crystal; symmetry; case; theory; result
Cr2V4O13; P21/c; -; r²SCAN+U; "electron density of states mass 9.7 m_e; effective density of conduction states at 300 K 7.5e+20 per cm³; distance to the next conduction band of its spin 0.00 eV; hole mass 9.9 m_e; hole density of states mass 8.9 m_e; effective density of valence states at 300 K 6.7e+20 per cm³"
BaLa8CoSi6O26; P3; -; r2SCAN; formation energy -3.4 eV/atom
Ba2TiS4; P2_1/m; S self-interstitial; r²SCAN+rVV10 with HSE06 band edges; "zero phonon line (hole capture at charge -2) 2.48 eV; relaxation energy (hole capture at charge -2) 0.81 eV; mean phonon energy (hole capture at charge -2) 27 meV; lower bound on the Huang Rhys factor (hole capture at charge -2) 30.3; classical barrier to nonradiative capture (hole capture at charge -2) 0.86 eV; emission peak if radiative (hole capture at charge -2) 1.67 eV"
samarium tritelluride; Cmcm; -; r²SCAN+rVV10; "reflectance (450 nm) 32 %; reflectance (550 nm) 41 %; reflectance (633 nm) 63 %; reflectance (650 nm) 65 %"